Simulation summary

DFT-HSE06 predicts that the (10-10) Zn$_{3}$Sr$_{4}$F$_{14}$ surface (P-62m) (outermost layer F, subsurface SrF, from the bulk band edges) has a surface ionization potential of 9.45 eV.